Calculated properties

* wurtzite zinc telluride (P63mc, hexagonal): Stillinger-Weber (force field) cell volume V 113.5 Å³, number of atoms in the cell 4
* rhombohedral cesium germanium tribromide: DFT-PBE cell volume V (hexagonal axes) 582.2 Å³, number of formula units Z 3